formula	space group	functional	volume [Å³/atom]
Yb2ScTaO6	P-1, no. 2	r2SCAN	13